With r²SCAN+rVV10 and r²SCAN, we obtain for In2Te3 (space group Cc) a square of the largest thickness-shear coupling factor k of 2.2 %, a maximum e31,f of a clamped film of 0.27 C m⁻² and a highest figure of merit for piezoelectric energy harvesting of 0.59 GPa.

With r²SCAN+U and HSE06, we obtain for Mn₂SrBa₄O₉ (space group P321, no. 150) a square of the largest thickness-shear coupling factor k of 0.4 %, a maximum e31,f of a clamped film of 0.22 C m⁻² and a highest figure of merit for piezoelectric energy harvesting of 0.36 GPa.

With DFT (r2SCAN), we obtain for Nb₂BaO₆ (space group C222₁, no. 20) a square of the largest thickness-shear coupling factor k of 0.1 %, a maximum e31,f of a clamped film of 0.23 C m⁻² and a highest figure of merit for piezoelectric energy harvesting of 0.2 GPa.

Calculations on BaZnB2O5 (space group C2) with DFT (r2SCAN) yield a square of the largest thickness-shear coupling factor k of 3.3 %, a maximum e31,f of a clamped film of 0.39 C m⁻² and a highest figure of merit for piezoelectric energy harvesting of 2.3 GPa.